{"formula": "zircon-type ScAsO4", "sg": "I41/amd", "case": "(100) surface", "xc": "band alignment in G0W0 (on r2SCAN's bands)", "E_vac − E_VBM (G0W0, lowest-energy surface) [eV]": 9.79}